According to TPSS, Ga3Al5Sb7As (P1) has a mh* (harmonic average over directions) of 0.116 mₑ.

According to DFT-PBE, CrP2 (Cmc21) (no spin) has an atomic volume of 12.9 Å^3/atom.